With r2SCAN+rVV10, we obtain for rhombohedral MgCN2(01-12) covered by cubic LaTe(100) a shortest distance across of 2.78 Å and an interface dipole of 0.726 eV.
With r²SCAN, we obtain for In1 Mg5 (P-62m) a volume of 22.5 Å³ per atom.